Calculated properties

crystal, space group, functional, result
PdPt6Zn5, Immm, r²SCAN, Pd 4d partial density of states at the Fermi level per eV per Pd atom 0.55; Pt 5d partial density of states at the Fermi level per eV per Pt atom 0.30; Zn 3d partial density of states at the Fermi level per eV per Zn atom 0.010
orthorhombic Ra4TeI5, "Immm, orthorhombic", r2SCAN+rVV10, Ra 6d partial density of states at the Fermi level per eV per Ra atom 0.73; Te 5s partial density of states at the Fermi level per eV per Te atom 0.008; Te 5p partial density of states at the Fermi level per eV per Te atom 0.027; I 5p partial density of states at the Fermi level per eV per I atom 0.028
orthorhombic VCrNi6, "Amm2, orthorhombic", r²SCAN, V 3d partial density of states at the Fermi level per eV per V atom 0.84; Cr 3d partial density of states at the Fermi level per eV per Cr atom 1.06; Ni 3d partial density of states at the Fermi level per eV per Ni atom 0.72
tetragonal VNi4Al3, "P4/mmm, tetragonal", r²SCAN, V 3d partial density of states at the Fermi level per eV per V atom 1.31; Ni 3d partial density of states at the Fermi level per eV per Ni atom 0.50; Al 3p partial density of states at the Fermi level per eV per Al atom 0.19